Simulation summary

Q: What does r2SCAN give for Ru2SiP (Pmc21)?
A: The volume of the unit cell is 106.4 Å³ and the number of atoms in the cell is 8.

Task: estimate the PBEsol result for Li2YScTe4 (P2/m).
Answer: unit cell volume (8 atoms) 209.8 Å³ and volume per atom 26.22 Å³

Q: What does PET-MAD-S 1.6 (machine-learned potential) give for InGa5Sb6 (P3m1)?
A: The cell volume is 358.9 Å³, the number of formula units Z is 1 and the volume per atom is 29.91 Å³.

Q: What does PET-MAD-S 1.6+D3(BJ) (machine-learned potential) give for Ca2Mg4SbBi3 (Cm)?
A: The conventional cell volume is 583.2 Å³ and the number of formula units Z is 2.